Computed values

compound & space group & system & theory & remark & result \\
\hline
Cs$_3$CePu$_2$S$_6$ & C2/m & - & r2SCAN+rVV10 & - & Cs 5p electron count per atom (filled states) 5.9; Cs 5p-band center vs. VBM (occupied states) -9.70 eV; Ce 5d electron count per atom (filled states) 1.7; Ce 4f electron count per atom (filled states) 1.2; Ce 4f-band center vs. VBM (occupied states) -0.26 eV; Pu 6d electron count per atom (filled states) 2.0 \\
CaFe$_2$Sb$_2$(PO$_4$)$_6$ & R$\bar{3}$ & - & r2SCAN+U & - & largest spin magnetic moment in an atom-centered sphere 4.05 μ_B \\
Sr$_2$MnNbO$_6$ & Pnma & - & r2SCAN+U & - & net magnetic moment μ 0.0 Bohr magnetons per atom \\
Cs$_3$Rb$_3$ZnCoO$_5$ & Cm & - & r2SCAN+U & - & net magnetic moment μ 0.2 Bohr magnetons per atom \\
ordered BaSe$_{0.8}$S$_{0.2}$ & Immm & - & r2SCAN and r2SCAN+rVV10 & - & frequency of the highest polar LO mode 218 cm⁻¹ \\
SrSi$_7$P$_{10}$ & P1 & - & r2SCAN+SOC & The undoped crystal's own electrons and holes change the coefficient by 10 μV/K or more up to 10¹⁹ per cm³ at 900 K, and the second set's often at heavier doping and lower temperature too. Those values hang on the gap, and on giving electrons and holes the same relaxation time. r2SCAN usually makes a gap too narrow. HSE06 gives these bands a gap of 1.36 eV & intrinsic electrical conductivity in the most conductive direction divided by the relaxation time at 600 K 0.00090 ×10¹⁸ per Ω m s; intrinsic electrical conductivity in the most conductive direction divided by the relaxation time at 900 K 0.038 ×10¹⁸ per Ω m s; undoped electrical conductivity normalised by relaxation time τ (second principal axis, 600 K) 0.00042 ×10¹⁸ per Ω m s; undoped electrical conductivity normalised by relaxation time τ (second principal axis, 900 K) 0.020 ×10¹⁸ per Ω m s; σ/τ (no doping, third principal direction, T = 600 K) 0.00033 ×10¹⁸ per Ω m s; σ/τ (no doping, third principal direction, T = 900 K) 0.018 ×10¹⁸ per Ω m s \\
Ge (110) (Fd$\bar{3}$m) covered by BaHfN$_2$ (001) (P4/nmm), coincidence cell 2 & - & - & r2SCAN+rVV10 with HSE06 band edges & - & valence band lineup (BaHfN$_2$ measured from Ge) -0.506 eV; conduction band lineup (BaHfN$_2$ measured from Ge) 0.965 eV \\
Ba$_3$SiI$_2$(111) slab & Fddd & top layer Ba, then I, from the bulk band edges & r2SCAN+rVV10 & - & conduction band minimum below the vacuum level 2.2 eV \\
Sr$_2$NiPdP$_2$ & P$\bar{6}$m2 & - & DFT (r2SCAN) & - & formation enthalpy -1.0 eV/atom \\
YSc$_5$N$_6$ & C2/m & V$_{N}$ center, Wyckoff 4i, x = 0.26, y = 0, z = 0.74, growth conditions giving the defect its lowest formation energy & r2SCAN with HSE06 band edges & further charges may be stable; Its formation energy is below zero at every Fermi level, so either the crystal takes up this defect in bulk, or a competing phase that would limit it isn't listed & formation energy with the Fermi level at midgap -1.49 eV \\
Hf$_2$Nb$_4$In$_3$C$_3$ & C2/c & - & DFT (r2SCAN) & - & g(E$_F$) 0.32 per eV per atom \\
Ba$_4$SnS$_5$ & I4 & - & r2SCAN and r2SCAN+rVV10 & - & n$_o$ 2.317; n (E ∥ c) 2.266 \\
BeAg2GeTe4 & I-42m & - & PET-OMAD-S (machine-learned potential) & - & lowest optical phonon frequency at Γ (imaginary shown as negative) 44.72 cm⁻¹ \\
MgB$_2$O$_4$(110) slab & C2/c & top layer O, then B & DFT (r2SCAN) & - & unoccupied surface-state depth (E$_c$ − E$_{ss}$) 1.16 eV; mean tensile surface stress (τ$_{11}$ + τ$_{22}$)/2 0.2 N/m \\
C$_8$H$_{16}$Ba$_2$O$_{14}$ & P$\bar{1}$ & - & r2SCAN+rVV10 & - & elastic constant C$_{11}$ 35.8 GPa; elastic constant C$_{12}$ 23.2 GPa; elastic constant C$_{13}$ 29.2 GPa; elastic constant C$_{22}$ 62.2 GPa; elastic constant C$_{23}$ 30.2 GPa; elastic constant C$_{33}$ 90.6 GPa \\
Cs$_2$YInI$_6$ & Fm$\bar{3}$m & - & r2SCAN+rVV10 shifted to the HSE06 gap & - & n$_∞$ 2.02; optical dielectric constant 4.08; index of refraction at 589 nm 2.14; Abbe number V$_d$ 11; direct absorption onset at α = 1 μm⁻¹ 3.12 eV; computed absorption onset energy minus bandgap 0.19 eV \\